First-principles data

| Crystal | Space group | Method | Peak figure of merit with holes at 600 K for the lattice scaled from 300 K |
|---|---|---|---|
| Ag₄SiO₄ | #86 | derived from AMSET without the carriers' screening of phonons (r2SCAN's bands fitted to HSE06's, with spin-orbit coupling), and from the phonons' Boltzmann equation (r2SCAN) | 0.439 |
| InP | - | derived from AMSET without the carriers' screening of phonons (r2SCAN's bands fitted to HSE06's, with spin-orbit coupling), and from the phonons' Boltzmann equation (r2SCAN) | 0.077 |
| chalcopyrite ZnSiAs2 | I-42d | derived from AMSET without the carriers' screening of phonons (r2SCAN's bands fitted to HSE06's, with spin-orbit coupling), and from the phonons' Boltzmann equation (r2SCAN) | 0.18 |
| Sr2Ca2Sb2O | I4/mmm | derived from AMSET without the carriers' screening of phonons (r2SCAN's bands fitted to HSE06's, with spin-orbit coupling), and from the phonons' Boltzmann equation (r2SCAN+rVV10) | 0.161 |